Computed values

Task: estimate the r2SCAN+rVV10 result for Be2Br8CsY in #148.
Answer: distance to the convex hull 30 meV per atom, cohesive energy of the solid 3.69 eV atom⁻¹ and calculated density 4.10 g/cm³

Experiment gives As2O3 (phase not stated) a cohesive energy of 4.16 eV per atom (heats of formation) and a density of 3860 kg/m³ (293 K).
Q: What does r2SCAN+rVV10 give for As2O3 in #5?
A: The distance to the convex hull is 15 meV per atom, the cohesive energy of the solid is 4.22 eV atom⁻¹ and the calculated density is 3.98 g/cm³.

Task: estimate the DFT-r2SCAN result for EuO6RaZr2 in #123.
Answer: distance to the convex hull 40 meV per atom, cohesive energy of the solid 6.71 eV atom⁻¹, calculated density 7.39 g/cm³ and formation energy per atom including spin-orbit coupling -3.501 eV atom⁻¹

Task: estimate the r2SCAN+rVV10 result for Br5ClHfK2 in #107.
Answer: distance to the convex hull 18 meV per atom, cohesive energy of the solid 3.81 eV atom⁻¹, calculated density 4.10 g/cm³ and formation energy per atom including spin-orbit coupling -1.889 eV atom⁻¹

Task: estimate the r2SCAN+rVV10 result for Na2BaCaCl6 in R3.
Answer: distance to the convex hull 57 meV per atom, cohesive energy of the solid 4.01 eV atom⁻¹ and calculated density 2.62 g/cm³

Q: What does r2SCAN+rVV10 give for BaK4S8V2 in #72?
A: The distance to the convex hull is 0.0 meV per atom, the cohesive energy of the solid is 4.20 eV atom⁻¹ and the calculated density is 2.70 g/cm³.

Q: What does DFT-r2SCAN give for Cu2La3O8Yb in #99?
A: The distance to the convex hull is 27 meV per atom, the cohesive energy of the solid is 5.97 eV atom⁻¹, the calculated density is 7.32 g/cm³ and the formation energy per atom including spin-orbit coupling is -2.812 eV atom⁻¹.

Experiment gives SrSO3 (orthorhombic) a density of 3.9 g/cm³.
Q: What does DFT-r2SCAN give for SrSO3 in P21/m?
A: The distance to the convex hull is 71 meV per atom, the cohesive energy of the solid is 5.01 eV atom⁻¹ and the calculated density is 3.94 g/cm³.

Q: What does r2SCAN+rVV10 give for C14H19BO4 in #4?
A: The distance to the convex hull is 155 meV per atom, the cohesive energy of the solid is 4.82 eV atom⁻¹ and the calculated density is 1.31 g/cm³.

Q: What does r2SCAN+rVV10 give for As2Cs2Zr in #72?
A: The distance to the convex hull is 0.0 meV per atom, the cohesive energy of the solid is 3.62 eV atom⁻¹ and the calculated density is 4.26 g/cm³.

Q: What does r2SCAN+rVV10 give for CaN2Sn2 in #166?
A: The distance to the convex hull is 98 meV per atom, the cohesive energy of the solid is 4.21 eV atom⁻¹, the calculated density is 5.56 g/cm³ and the formation energy per atom including spin-orbit coupling is -0.454 eV atom⁻¹.

Q: What does r2SCAN+U give for O5RaV2 in #59?
A: The distance to the convex hull is 48 meV per atom, the calculated density is 5.61 g/cm³ and the formation energy per atom including spin-orbit coupling is -2.736 eV atom⁻¹.

Task: estimate the r2SCAN+U result for K2O7PaV2 in #12.
Answer: distance to the convex hull 118 meV per atom, calculated density 4.24 g/cm³ and formation energy per atom including spin-orbit coupling -2.765 eV atom⁻¹

As measured, H2KN (P21/m) has a density of 1.64 g/cm³ (298 K).
Q: What does r2SCAN+rVV10 give for H2KN in #11?
A: The distance to the convex hull is 0.0 meV per atom, the cohesive energy of the solid is 3.05 eV atom⁻¹ and the calculated density is 1.80 g/cm³.

Task: estimate the r2SCAN+rVV10 result for C6H14N4S2 in #2.
Answer: distance to the convex hull 154 meV per atom, cohesive energy of the solid 4.14 eV atom⁻¹ and calculated density 1.32 g/cm³

Task: estimate the DFT-r2SCAN result for F13Rb2 in #2.
Answer: distance to the convex hull 25 meV per atom, cohesive energy of the solid 1.69 eV atom⁻¹ and calculated density 2.91 g/cm³

Q: What does r2SCAN+rVV10 give for As2Na8Te in #71?
A: The distance to the convex hull is 19 meV per atom, the cohesive energy of the solid is 2.29 eV atom⁻¹, the calculated density is 2.86 g/cm³ and the formation energy per atom including spin-orbit coupling is -0.676 eV atom⁻¹.

Task: estimate the DFT-r2SCAN result for H10Mg3Ra2 in #12.
Answer: distance to the convex hull 0.0 meV per atom, cohesive energy of the solid 2.53 eV atom⁻¹, calculated density 4.41 g/cm³ and formation energy per atom including spin-orbit coupling -0.431 eV atom⁻¹

Q: What does r2SCAN+rVV10 give for CsNaZnS2 in C2/c?
A: The distance to the convex hull is 0.0 meV per atom, the cohesive energy of the solid is 3.19 eV atom⁻¹ and the calculated density is 3.68 g/cm³.

Task: estimate the r2SCAN+U result for Fe2Mn3O24P6Sb in #1.
Answer: distance to the convex hull 67 meV per atom, calculated density 3.62 g/cm³ and formation energy per atom including spin-orbit coupling -2.204 eV atom⁻¹

Q: What does DFT-r2SCAN give for F7ReTl2 in #15?
A: The distance to the convex hull is 3 meV per atom, the cohesive energy of the solid is 4.05 eV atom⁻¹, the calculated density is 7.37 g/cm³ and the formation energy per atom including spin-orbit coupling is -2.216 eV atom⁻¹.

Q: What does r2SCAN+rVV10 give for Ca3BiP in P4/mbm?
A: The distance to the convex hull is 25 meV per atom, the cohesive energy of the solid is 3.75 eV atom⁻¹, the calculated density is 3.87 g/cm³ and the formation energy per atom including spin-orbit coupling is -1.184 eV atom⁻¹.

Task: estimate the DFT-r2SCAN result for Ag2HgCdF8 in F222.
Answer: distance to the convex hull 23 meV per atom, cohesive energy of the solid 2.87 eV atom⁻¹, calculated density 6.89 g/cm³ and formation energy per atom including spin-orbit coupling -1.668 eV atom⁻¹

Q: What does r2SCAN+rVV10 give for C4H3N5O3 in #14?
A: The distance to the convex hull is 561 meV per atom, the cohesive energy of the solid is 4.71 eV atom⁻¹ and the calculated density is 1.83 g/cm³.